compound  symmetry  theory  volume-specific absorption cross-section σ_abs/V of a small sphere in H₂O (400–700 nm) [μm²/μm³]  volume-specific absorption cross-section σ_abs/V of a small sphere in H₂O (700–1350 nm) [μm²/μm³]
CuAsTeO6  P-31c, #163  r2SCAN+U  5.9  3.1
TaCo2B2  I4/mmm, #139  r²SCAN  16  4.4
SrAgAu4  F-43m, #216  r²SCAN  25  4.1
La2Pd4GeAs3  P-4m2, #115  r²SCAN  18  8.1
CuAu4Al3  I4/mmm, #139  r²SCAN  12  3.1
Ti5Co2  C2/c, #15  r²SCAN  9.9  3.7
PrNiGa  Pnma  r²SCAN  14  5.7
ZrNbSb  Pnma  r²SCAN  14  5.0
Y4GaTe2Se  P2/m, #10  r2SCAN+rVV10  18  10
ScCu3Si2  Immm  r²SCAN  12  5.5
Ba2GaAl4Si3  P-4m2  r²SCAN  12  4.9
Nb5Si2Sb  I4/mcm, #140  r²SCAN  16  5.9
Y2Ga8Al  P4/mmm, #123  r²SCAN  9.8  2.6
YIrSi  P21/c  r²SCAN  13  3.8
Sr2Pt3Cu  R-3m  r²SCAN  19  5.6
SrSn3Se4  Cmmm, #65  r2SCAN+rVV10  9.4  2.3